| formula | space group | case | functional | remark | calculated band gap [eV] | expt. |
|---|---|---|---|---|---|---|
| YBa$_3$ | Cmmm | - | HISS | - | 0.00 | - |
| RhMoTi$_2$ | P4/mmm | - | r2SCAN | - | 0.00 | - |
| Ba2BiSbO6 | C2/m | +1% uniaxial strain along [100] | r2SCAN+D3(BJ)-ATM+SOC | - | 2.00 | - |
| BiPS$_2$I$_2$ | Pm | - | r2SCAN0 | - | 2.15 | - |
| ordered AlP$_{0.5}$As$_{0.25}$Sb$_{0.25}$ | Pmm2 | at 1.5 GPa | HSE06 | - | 1.07 | - |
| Po2Bi2S | - | sheet, two layers, parallel, Po over Bi | HSE12 | - | 0.95 | - |
| Na2RbPS4 | I-42m | - | HSE06 | - | 3.83 | - |
| In2TeS2 | I41md | - | HSE06 | - | 2.50 | - |
| MnCuYGe$_2$ | I$\bar{4}$m2 | +1.5% uniaxial strain along [110], other dimensions held | HISS | - | 0.00 | - |
| YLiS$_2$ | R$\bar{3}$m | - | DD-r2SCANH with spin-orbit coupling | - | 3.49 | - |
| IrBaSiO$_6$ | P312 | +2.25% shear strain between [0001] and [11-20] | HSE06 | doubtful | 0.95 | - |
| weberite-type CrMgNa$_2$F$_7$ | - | - | HSE06 | - | 5.94 | - |
| Sc4SbTe3 | Pmm2 | - | HISS | - | 0.00 | - |
| MgZrCl6 | P-31c | - | HSE06 | - | 4.96 | - |
| triclinic Li₃BiO(OH)₄·2H₂O | P1̄, #2 | - | HSE06 | - | 5.52 | - |
| C$_6$H$_{10}$O$_3$ | P3$_2$ | at 2 GPa | evGW@r2SCAN | - | 8.89 | - |
| RbAuTeSe2 | C2/c | - | PBEsol+D3(BJ) | - | 0.21 | - |
| ordered Sc$_4$Al$_{0.5}$In$_{0.5}$SeS$_2$ | C2/m | - | HISS | - | 0.00 | - |
| CdCu$_2$SiSe$_4$ | I$\bar{4}$2m | - | r2SCAN | - | 0.75 | - |
| ordered Cs$_{0.5}$Li$_{0.5}$CuBr$_2$ | I222 | - | BLYP | - | 2.42 | - |
| ordered Sn$_{0.25}$Si$_{0.25}$Ge$_{0.5}$ | P$\bar{3}$m1 | - | r2SCAN | - | 0.00 | - |
| ZrSe$_2$S | P2$_1$/m | - | G0W0 with spin-orbit coupling | - | 1.48 | - |
| PbO2 | Pnma | - | HSE06 | - | 0.47 | PbO2 (β, P42/mnm): optical gap = 1.7 eV |
| Al$_3$N$_2$P | P3m1 | +3% shear strain between [0001] and [11-20] | HSE06 | - | 0.00 | - |
| AuBa$_2$O$_2$Cl | R$\bar{3}$m | +1% biaxial strain in the (11-20) plane | DSH+SOC | - | 5.00 | - |
| IrAcH$_4$ | C2/c | - | HSE06 | - | 2.24 | - |
| BiBa$_4$AsO$_8$ | Cmmm | +0.75% uniaxial strain along [100] | r2SCAN-L | - | 1.61 | - |
| Ag$_3$Y$_2$Ba | P4/mmm | - | HSE06 | - | 0.00 | - |
| TaNaF$_6$ | Fm$\bar{3}$m | - | SCAN | - | 7.02 | - |
| Sc2CuC2 | C2/m | - | HSE06 | - | 0.00 | - |
| ordered Ca$_2$Pt$_2$Zn$_{0.5}$Cd$_{0.5}$ | Pmmm | 1 + 1 superlattice | HSE06 | - | 0.00 | - |
| Ni$_{16}$Zr$_6$Si$_7$ G-phase | - | - | r2SCAN | - | 0.00 | - |